Calculated properties

Sr10O25P6 in No. 143 / r²SCAN / electron density-of-states effective mass 0.94 m_0 / effective conduction band density of states (300 K) 2.3e+19 per cm³ / spacing of the two lowest CBs 1.81 eV / hole effective mass 37 m_0 / m*_DOS,h 22 m_0 / effective valence band density of states (300 K) 2.5e+21 per cm³
K3H2Cl in No. 164 / r2SCAN+rVV10 / hull distance 13 meV/atom / atomization energy per atom 2.41 eV per atom / density 1.71 g/cc